{"formula": "La10Ge3Sb3", "sg": "P-62m, #189", "xc": "r2SCAN meta-GGA", "log moment slope with log volume": 1.55, "hydrostatic bulk modulus [GPa]": 52.9}
{"formula": "Ba3Si2Se2", "sg": "P21/m, #11", "xc": "r2SCAN meta-GGA", "density [g/cm³]": 4.27, "energy above competing phases [meV/atom]": 49, "cohesive energy [eV/atom]": 4.44}
{"formula": "Ga6Ca5O14", "sg": "Cmc21, #36", "case": "electron carriers", "xc": "HSE06+SOC", "Seebeck coefficient at 600 K (doping 1e+18 per cm³) [μV/K]": -464, "Seebeck coefficient at 600 K (doping 1e+19 per cm³) [μV/K]": -269, "Seebeck coefficient at 600 K (doping 1e+20 per cm³) [μV/K]": -104}
{"formula": "SnCo4Zr", "sg": "F-43m, #216", "xc": "r2SCAN meta-GGA", "magnetisation [T]": 0.84, "spin polarisation at Fermi level [%]": -97}
{"formula": "Sc3CuZn3", "sg": "Imm2", "xc": "r2SCAN meta-GGA", "field gradient Vzz (Cu) [×10²¹ V/m²]": 6.76, "field gradient's asymmetry (Cu)": 0.05, "quadrupole coupling size (Cu) [MHz]": 35.9, "highest NQR line (Cu) [MHz]": 18.0}
{"formula": "Sc8As4Se3", "sg": "C2/m", "xc": "GGA-PBEsol", "bulk modulus [GPa]": 83}
{"formula": "GaCuY2", "sg": "P4/mmm, #123", "xc": "r2SCAN meta-GGA", "field gradient Vzz (Y) [×10²¹ V/m²]": -0.94, "field gradient's asymmetry (Y)": 0.00, "field gradient Vzz (Cu) [×10²¹ V/m²]": 0.89, "field gradient's asymmetry (Cu)": 0.00, "quadrupole coupling size (Cu) [MHz]": 4.74, "highest NQR line (Cu) [MHz]": 2.37}
{"formula": "CoHf4Se8", "sg": "C2/m, #12", "xc": "r2SCAN meta-GGA", "magnetic moment [μB per atom]": 0.15}
{"formula": "GaZnAg2Mg", "sg": "P3m1, #156", "xc": "r2SCAN meta-GGA", "electrons per atom (filled shells, Ag 4d)": 9.8, "band centre from the Fermi level (filled shells, Ag 4d) [eV]": -5.60, "electrons per atom (filled shells, Zn 3d)": 10, "band centre from the Fermi level (filled shells, Zn 3d) [eV]": -7.41, "electrons per atom (filled shells, Ga 4s)": 1.5, "band centre from the Fermi level (filled shells, Ga 4s) [eV]": -6.25}
{"formula": "YTb5N4", "sg": "P-3m1, #164", "xc": "r2SCAN meta-GGA", "remark": "4f moments left out; the magnetic order is undecided", "largest atomic moment [μB]": 0.44, "magnetisation [T]": 0.00, "size of the spin polarisation at Fermi level [%]": 0.00, "lead of parallel spins over the best other order [meV per magnetic atom]": -0.3}
{"formula": "YAB (YAl3(BO3)4)", "sg": "R32", "xc": "r2SCAN meta-GGA", "nearest neighbours (B–O) [Å]": 1.37, "nearest neighbours (Al–O) [Å]": 1.86, "nearest neighbours (Y–O) [Å]": 2.32}
{"formula": "Al4RhCa", "sg": "Pmma, #51", "xc": "r2SCAN meta-GGA", "remark": "metallic, and in good metals electrons carry most of the heat", "bulk over shear modulus": 1.52, "longitudinal sound speed [km/s]": 6.46, "transverse sound speed [km/s]": 3.83, "mean sound speed [km/s]": 4.24, "Debye temperature [K]": 478, "minimum lattice thermal conductivity [W/(m K)]": 1.1}
{"formula": "Yb2SiO7C", "sg": "P-1, #2", "xc": "r2SCAN meta-GGA", "magnetic moment [μB per atom]": 0.00}
{"formula": "ZnHgKF6", "sg": "F-43m, #216", "xc": "r2SCAN meta-GGA", "bulk modulus [GPa]": 79}
{"formula": "Co2AgF6", "sg": "P-1, #2", "xc": "r2SCAN+U", "mean Bader basin volume (Ag) [Å³]": 16.1, "mean Bader basin volume (Co) [Å³]": 8.9, "mean Bader basin volume (F) [Å³]": 13.5}
{"formula": "AgCN", "sg": "R3m, #160", "xc": "rev-vdW-DF2", "electron effective mass [electron masses]": 0.62}
{"formula": "LaPt2AlSi", "sg": "P4/nmm", "xc": "r2SCAN meta-GGA", "states at the Fermi level per eV per atom of its element (La 5d)": 0.82, "states at the Fermi level per eV per atom of its element (La 4f)": 0.086, "states at the Fermi level per eV per atom of its element (Pt 5d)": 0.35, "states at the Fermi level per eV per atom of its element (Al 3p)": 0.59, "states at the Fermi level per eV per atom of its element (Si 3p)": 0.47}
{"formula": "IrRu2Sc3", "sg": "P-3m1, #164", "case": "(10-10) facet, 3.9 Å film", "xc": "r2SCAN meta-GGA", "work function [eV]": 2.63}
{"formula": "VTaB4", "sg": "Pmma, #51", "xc": "HSE06 hybrid DFT", "elastic Debye temperature [K]": 837.6}
{"formula": "Ni2HoB2", "sg": "C2/c, #15", "xc": "r2SCAN meta-GGA", "states at the Fermi level [per eV per atom]": 0.44}
{"formula": "Cd2SnSiAs4", "sg": "I-4", "case": "Cd vacancy, site 2c at 0 0.5 0.25", "xc": "r2SCAN+rVV10 with HSE06 band edges", "remark": "further charges may be stable", "transition level above valence band (+2/-2) [eV]": 0.10, "transition level below conduction band (+2/-2) [eV]": 0.81}
{"formula": "rhombohedral perovskite AlLaO3", "expt.": "refractive index 2 (single crystal, at 611 nm)", "xc": "HSE06+BSE", "reflectance at 589 nm [%]": 13.39, "refractive index at 589 nm": 2.155}
{"formula": "CsAtO3", "sg": "R3m, #160", "xc": "r2SCAN meta-GGA", "field gradient Vzz (O) [×10²¹ V/m²]": 14.2, "field gradient's asymmetry (O)": 0.03, "quadrupole coupling size (O) [MHz]": 8.76, "highest NQR line (O) [MHz]": 2.63}
{"formula": "ordered Mg0.2Zn0.8O", "sg": "P3m1, #156", "xc": "r2SCAN meta-GGA", "shear modulus [GPa]": 43.8, "Young's modulus [GPa]": 119, "Poisson ratio": 0.36, "density [g/cm³]": 5.14, "hydrostatic bulk modulus [GPa]": 144, "universal anisotropy index": 0.05}
{"formula": "Fe2Pt", "sg": "P63/mmc", "xc": "r2SCAN meta-GGA", "unscreened plasma energy of free electrons [eV]": 4.65, "lowest plasmon [eV]": 19.81, "sunlight absorbed by an opaque piece [%]": 40, "daylight through a 10 nm film [%]": 17, "width of hyperbolic range [eV]": 0.00, "mean interband ε2 from 800 to 2500 nm": 30}
{"formula": "Al2Ge2O7", "sg": "C2/m, #12", "xc": "GGA-PBEsol", "lowest optical phonon at the zone centre (negative if imaginary) [cm⁻¹]": -95.99, "mean electronic relative permittivity": 3.441, "long-wavelength refractive index (mean over directions)": 1.855}
{"formula": "Au2NiTi", "sg": "Pmmn, #59", "xc": "r2SCAN meta-GGA", "log moment slope with log volume": 9.19, "hydrostatic bulk modulus [GPa]": 175}
{"formula": "AuPd4Nb5", "sg": "P4/mmm, #123", "case": "(101) facet, 11.1 Å film", "xc": "GAM", "remark": "doubtful: it includes the strain energy of another functional's geometry", "surface energy [J/m²]": 2.29}
{"formula": "HfSc3Rb3S8", "sg": "R-3m, #166", "xc": "r2SCAN+rVV10", "mean Bader basin volume (Rb) [Å³]": 26.6, "mean Bader basin volume (Sc) [Å³]": 10.1, "mean Bader basin volume (Hf) [Å³]": 12.3, "mean Bader basin volume (S) [Å³]": 30.5}
{"formula": "ZnN4H8Te", "sg": "P21, #4", "xc": "r2SCAN+rVV10", "elastic constant (C44) [GPa]": 5.2, "elastic constant (C55) [GPa]": 11.3, "elastic constant (C66) [GPa]": 9.0, "elastic constant (C15) [GPa]": 0.6, "elastic constant (C25) [GPa]": -0.4, "elastic constant (C35) [GPa]": -4.5}
{"formula": "RuRhBaO6", "sg": "P312, #149", "case": "at 600 K", "xc": "r2SCAN meta-GGA", "frequency below which heat is carried in 100 nm grains (50%) [cm-1]": 76, "frequency below which heat is carried in 100 nm grains (90%) [cm-1]": 282}
{"formula": "Ta2AgLaO7", "sg": "I-4m2, #119", "xc": "r2SCAN meta-GGA", "shear modulus [GPa]": 33.7, "Young's modulus [GPa]": 91.9, "Poisson ratio": 0.36, "density [g/cm³]": 7.37, "hydrostatic bulk modulus [GPa]": 106, "universal anisotropy index": 10}